First-principles data

Sc3InSe3S3 (R3)
functional: MACE-MPA-0 (machine-learned potential)
conventional cell volume (hexagonal axes, Z = 3): 697.0 Å³

tetragonal Zn3Al2 (I4/mmm, no. 139)
functional: PET-OMAD-S (machine-learned potential)
conventional cell volume (10 atoms): 150.3 Å³

tetragonal Au3TaTe4 (P-42m, no. 111)
functional: MACE-MPA-0 (machine-learned potential)
remark: doubtful: it relaxed to a cell whose proportions differ from the given one's by over 8%
conventional cell volume: 249.5 Å³
number of formula units Z: 1

α-Ca
functional: DFT-PBEsol
conventional cell volume: 162.4 Å³
number of atoms in the cell: 4

tetragonal Ca2ZnN2 (I4/mmm, no. 139)
functional: PET-MAD-S 1.6 (machine-learned potential)
conventional cell volume (10 atoms): 159.4 Å³
volume per atom: 15.94 Å³

monoclinic In4AlSb5 (Cm, no. 8)
functional: DFT-PBEsol
conventional cell volume: 669.9 Å³
number of formula units Z: 2

orthorhombic CTe2 (Cmce, no. 64)
functional: rev-vdW-DF2
remark: doubtful: two programs disagree under rev-vdW-DF2
conventional cell volume: 387.1 Å³
number of formula units Z: 4

tetragonal YbBeSi (P4/nmm, no. 129)
functional: BEEF-vdW
conventional cell volume: 103.5 Å³
number of atoms in the cell: 6